La37Ga36 [Immm]; r2SCAN+rVV10 (remark: the magnetic order is undecided); magnetic moment per formula unit 5.45 μB
In2N [P63mc]; r2SCAN+rVV10; magnetic moment per formula unit 0.00 μB
C$_{12}$H$_{12}$CoN$_2$O$_6$V$_2$ [P$\bar{1}$, triclinic]; r2SCAN+rVV10; magnetic moment per formula unit 0.00 μB
SrCa3N2F2 [R-3m]; HSE06; magnetic moment per formula unit 0.00 μB
Hg$_2$AgPt$_2$ [I4/mmm, tetragonal]; PBEsol; magnetic moment per formula unit 0.00 μB
La$_3$SbTe$_3$ [P2$_1$/m, monoclinic]; r2SCAN+rVV10; magnetic moment per formula unit 0.00 μB
Ta$_3$ScO$_9$ [C2/c, monoclinic]; r2SCAN+rVV10; magnetic moment per formula unit 0.00 μB
C$_6$H$_{16}$CoN$_{10}$O$_8$ [P$\bar{1}$, triclinic]; r2SCAN+D3(BJ); magnetic moment per formula unit 3.00 μB
TcTl$_2$I$_2$Cl$_4$ [C2/m, monoclinic]; r2SCAN+rVV10; magnetic moment per formula unit 0.00 μB
La3Bi2Se [P-3m1]; r2SCAN+rVV10; magnetic moment per formula unit 0.00 μB
Ga2GeS [P-4m2]; r2SCAN; magnetic moment per formula unit 0.00 μB
GaCoSe$_3$ [Pmc2$_1$, orthorhombic]; r2SCAN+rVV10; magnetic moment per formula unit 0.00 μB
FeMnCoO$_4$ [P4$_1$22, tetragonal]; r2SCAN+U; magnetic moment per formula unit 2.00 μB
Co$_2$BaSe$_3$ [Cmcm, orthorhombic]; r2SCAN+rVV10; magnetic moment per formula unit 0.00 μB
CoCs$_4$Se$_2$I$_2$ [Immm, orthorhombic]; r2SCAN+rVV10; magnetic moment per formula unit 0.00 μB
InKSb$_4$ [C2, monoclinic]; r2SCAN+rVV10; magnetic moment per formula unit 0.00 μB